Calculated properties

1. MgRuSn (space group Pmmm): HSE06 hybrid DFT polycrystalline shear wave velocity 2.915 km/s, Debye temperature (elastic) 354.7 K
2. Sc4Se3STe2 (space group C2): DFT (PBEsol) polycrystalline shear wave velocity 2.572 km/s, Debye temperature (elastic) 288.8 K
3. KNa3Ag2SbBi (space group Pm): SevenNet-l3i5 (machine-learned potential) polycrystalline shear wave velocity 1.338 km/s, Debye temperature (elastic) 144.3 K
4. Li3ClI2 (space group Imm2): PBEsol+D3(BJ) polycrystalline shear wave velocity 1.082 km/s, Debye temperature (elastic) 122.2 K
5. Be2ZnCdS4 (space group Pc): DFT (PBEsol) polycrystalline shear wave velocity 3.210 km/s, Debye temperature (elastic) 410.4 K
6. Fe6BGe2 (space group P-62m): DFT (PBEsol) polycrystalline shear wave velocity 3.281 km/s, Debye temperature (elastic) 491.3 K
7. Y3ScP4 (space group Pm-3m): r2SCAN meta-GGA polycrystalline shear wave velocity 3.975 km/s, Debye temperature (elastic) 467.0 K
8. Ba2NbSnO6 (space group Fm-3m): DFT (PBEsol) polycrystalline shear wave velocity 3.134 km/s, Debye temperature (elastic) 424.9 K
9. NaLaNiCuAs2 (space group P3m1), SL with (m, n) = (1, 1): DFT (PBEsol) polycrystalline shear wave velocity 2.334 km/s, Debye temperature (elastic) 285.1 K
10. Fe2As2TeSe (space group P-1): PET-OMat-S (machine-learned potential) polycrystalline shear wave velocity 3.310 km/s, Debye temperature (elastic) 423.9 K
11. Mg2Sn2GeO8 (space group C2): MACE-MPA-0+D3(BJ) (machine-learned potential) polycrystalline shear wave velocity 3.235 km/s, Debye temperature (elastic) 471.8 K
12. LiZnH3 (space group R-3c): HISS polycrystalline shear wave velocity 2.693 km/s, Debye temperature (elastic) 416.7 K